| Compound | Symmetry | Functional | Theoretical least direct gap with spin-orbit coupling [eV] |
|---|---|---|---|
| Sr2PbS3 | Immm | r²SCAN+rVV10 | 2.00 |